DFT results

BiCdInCl$_{6}$ in No. 163 was studied in r2SCAN+rVV10, where its electron effective mass m$_{n}$* (density of states) equals 3.5 mₑ, its effective density of states at the conduction band edge at 300 K equals 1.6e+20 per cm³, its energy offset of the second conduction band from the first equals 0.00 eV, its hole effective mass equals 1.1 mₑ, its m*$_{DOS}$,h equals 1.7 mₑ and its hole effective density of states (Nv) at 300 K equals 5.7e+19 per cm³.

Ba6AsP2S in P21/c was studied in r2SCAN+rVV10, where its calculated energy gap equals 0.00 eV.

Sr$_{5}$Bi$_{3}$N in No. 140 was studied in G₀W₀@r2SCAN (with r2SCAN's spin-orbit coupling added), where its calculated spin-orbit-corrected G0W0 minimum direct gap equals 1.02 eV and its calculated minimum direct gap minus fundamental gap from G0W0 with spin-orbit coupling equals 0.02 eV.

Within HISS, a (10$\bar{1}$1)-oriented surface of CoAs$_{2}$O$_{6}$ in No. 162 (film thickness 9.1 Å) (remark: not the ground state) is found to have a conduction band minimum below the vacuum level of 4.38 eV.

a NbCr$_{2}$/Si(111) Schottky contact was studied in r2SCAN with HSE06 band edges (remark: this method failed its lab check), where its n-SBH equals 0.41 eV and its p-SBH equals 0.71 eV.

rock-salt ZnO was studied in r2SCAN meta-GGA, where its static dielectric constant ε$_{0}$ equals 24.4. As measured, ZnO (wurtzite, P63mc) has a static permittivity of 8.5 (averaged).

Within r2SCAN with spin–orbit coupling, free carriers (electrons) in SrCaMgF$_{6}$ in No. 163 is found to have a 900 K Seebeck coefficient when doped to 1e+18 carriers per cubic centimeter of -563 μV K⁻¹, a 900 K Seebeck coefficient when doped to 1e+19 carriers per cubic centimeter of -366 μV K⁻¹ and a 900 K Seebeck coefficient when doped to 1e+20 carriers per cubic centimeter of -182 μV K⁻¹.

YAu$_{3}$Ga$_{3}$ in No. 11 was studied in r2SCAN meta-GGA, where its width of the hyperbolic region equals 0.00 eV and its mean interband ε″ (800–2500 nm) equals 46.

dwornikite (NiSO$_{4}$·H$_{2}$O) was studied in r2SCAN+U shifted to the HSE06 gap, where its 589 nm refractive index for polarization 51° off the c-axis equals 1.64, its refractive index n along [010] at λ = 589 nm equals 1.66 and its refractive index at 589 nm for light polarized at 24° to a equals 1.70.

ThSb$_{2}$ in No. 129 was studied in r2SCAN+rVV10, where its ε″ (interband, 3 eV) equals 19 and its ε″ (interband, 5 eV) equals 11.

MgBaB2O5 in C2, #5 was studied in HSE12s (remark: doubtful), where its harmonic average of the effective mass of holes over crystal directions equals 2.827 mₑ.

C$_{15}$H$_{7}$NO$_{3}$S in No. 2 was studied in r2SCAN+rVV10 shifted to the HSE06 gap, where its long-wavelength refractive index equals 2.07, its clamped-ion dielectric permittivity ε(∞) equals 4.27, its n at 589 nm equals 2.31, its long-wavelength Δn equals 0.876, its birefringence at 589 nm equals 1.284 and its direct absorption onset at α = 1 μm⁻¹ equals 2.51 eV.

Within r2SCAN meta-GGA, AgSnTeS4 in Imma is found to have a V$_{zz}$(Ag) of 2.14 ×10²¹ V/m², an EFG asymmetry parameter η at the Ag site of 0.65, a V$_{zz}$(Sn) of -1.63 ×10²¹ V/m², an EFG asymmetry parameter η at the Sn site of 0.91, a V$_{zz}$(Te) of -27.4 ×10²¹ V/m² and an EFG asymmetry parameter η at the Te site of 0.23.

O on I's site in PtI3 in C2/c (site 8f at 0.14 0.1 0.12) was studied in r2SCAN+rVV10 with HSE06 band edges, where its (-/0) level relative to the valence band maximum equals 0.67 eV and its (-/0) level's depth below the conduction band minimum equals 0.33 eV.

Sr$_{2}$N$_{2}$I in No. 15 was studied in r2SCAN meta-GGA, where its energy above the ground-state hull equals 2 meV per atom, its cohesive energy (E$_{coh}$) equals 3.99 eV atom⁻¹, its calculated density equals 4.69 g/cc and its formation energy per atom including spin-orbit coupling equals -1.104 eV atom⁻¹.

Within r2SCAN+U shifted to the HSE06 gap, BaYFe$_{2}$O$_{5}$ in No. 51 is found to have a long-wavelength refractive index of 2.16, a clamped-ion dielectric permittivity ε(∞) of 4.69, a n at 589 nm of 2.28, a long-wavelength Δn of 0.058, a birefringence at 589 nm of 0.104 and a direct absorption onset at α = 1 μm⁻¹ of 2.35 eV.

Ca$_{2}$Mo$_{3}$O$_{8}$ in No. 2 was studied in r2SCAN+U, where its formation energy equals -2.47 eV atom⁻¹.

A (210)-oriented surface of full-Heusler Fe$_{2}$TaGa was studied in r2SCAN meta-GGA, where its work function Φ equals 4.17 eV.

Within r2SCAN meta-GGA, TaV$_{2}$Sn in No. 123 is found to have an ε″ (interband, 3 eV) of 17 and an ε″ (interband, 5 eV) of 9.4.

C$_{6}$H$_{15}$N$_{3}$O$_{7}$ in No. 4 (P = 3 GPa) was studied in r2SCAN+D3(BJ) (remark: doubtful: two programs disagree under rVV10), where its longest H–neighbour distance in the first coordination sphere equals 1.102 Å.

Within r2SCAN+rVV10 shifted to the HSE06 gap, Cs5Am2S4ICl8 in Immm is found to have a long-wavelength refractive index of 2.17, a clamped-ion dielectric permittivity ε(∞) of 4.71, a n at 589 nm of 1.69, a long-wavelength Δn of 0.311, a birefringence at 589 nm of 0.539 and a direct absorption onset at α = 1 μm⁻¹ of 0.95 eV.

Within HSE06 hybrid DFT, AgCu$_{2}$NiCl$_{6}$ in No. 148 is found to have a calculated spin-resolved band gap (one channel) of 3.50 eV.

Within r2SCAN meta-GGA, Ta5Ni4P4 in I4/m is found to have an ε″ (interband, 3 eV) of 17 and an ε″ (interband, 5 eV) of 12.

KOsF$_{6}$ in No. 148 was studied in r2SCAN meta-GGA, where its one-dimensional r.m.s. amplitude of vibration of potassium atoms at 298 K equals 0.161 Å, its one-dimensional r.m.s. amplitude of vibration of osmium atoms at 298 K equals 0.121 Å and its one-dimensional r.m.s. amplitude of vibration of fluorine atoms at 298 K equals 0.169 Å.

La$_{4}$Rh$_{2}$Pd$_{5}$ in No. 10 was studied in r2SCAN meta-GGA, where its mean La Bader volume equals 20.9 Å^3, its mean Rh Bader volume equals 22.0 Å^3 and its mean Pd Bader volume equals 22.6 Å^3.

Within r2SCAN+rVV10 shifted to the HSE06 gap, CsBaSb in No. 194 is found to have a long-wavelength refractive index of 2.89, a clamped-ion dielectric permittivity ε(∞) of 8.37, a n at 589 nm of 3.75, a long-wavelength Δn of 0.054, a birefringence at 589 nm of 0.039 and a direct absorption onset at α = 1 μm⁻¹ of 1.30 eV.

Within r2SCAN+rVV10, PtSn$_{4}$ in No. 68 is found to have a net magnetic moment μ of 0.00 μB per atom.

SrPdAlSi$_{2}$ in No. 119 was studied in r2SCAN meta-GGA, where its V$_{zz}$(Si) equals 1.92 ×10²¹ V/m² and its EFG asymmetry parameter η at the Si site equals 0.05.

Zr$_{2}$MoIr in No. 123 was studied in r2SCAN meta-GGA, where its worst-axis ρ$_{0λ}$ equals 11.8 ×10⁻¹⁶ Ω m².

Within r2SCAN+DMFT at 600 K with U = 5 eV, GeV$_{2}$O$_{6}$ in No. 136 (u: 5.0, double counting: following, bands: r2scan, kelvin: 600) is found to have a percentage of magnetic-ion-derived states at the poorer edge of the DMFT gap E$_{g}$, reported as 0 if E$_{g}$ is zero or set by a wide band of 88 %.

Within r2SCAN meta-GGA, Mg2Rh2As in P4/mbm is found to have a V$_{zz}$(As) of 9.29 ×10²¹ V/m², an EFG asymmetry parameter η at the As site of 0.00, an absolute value of the nuclear quadrupole coupling constant of arsenic of 69.9 MHz and an As NQR frequency ν$_{NQR}$ (highest line) of 34.9 MHz.

Within r2SCAN meta-GGA, Cu$_{2}$B$_{2}$SeS$_{3}$ in No. 5 (at a temperature of 600 K) is found to have a frequency at 50% cumulative lattice thermal conductivity for 100 nm grains of 60 cm⁻¹ and a frequency at 90% cumulative lattice thermal conductivity for 100 nm grains of 213 cm⁻¹.